## AuCuSn2 intermetallic (P-3m1)
PW91 results
unit-cell volume: 259.0 Å³
number of atoms in the cell: 12

## Sr2InTaO6 (strontium indium tantalum oxide) (Fm-3m)
DFT (PBEsol) results
unit cell volume: 543.7 Å³
number of atoms in the cell: 40
volume per atom: 13.59 Å³